First-principles data

| compound | space group | system | method | average discharge voltage to a 0.05 V cutoff vs. Li metal [V] | Li storage capacity down to 0.05 V [mAh/g] | ΔV/V (Li half-cell, discharged to 0.05 V) [%] |
|---|---|---|---|---|---|---|
| Nb2P5 | C2/m | metal: Li, role: anode | r²SCAN | 0.76 | 1180 | 192 |
| AuCuLi2O4 | P42/mnm, #136 | metal: Li, role: anode | r²SCAN | 1.58 | 812 | 126 |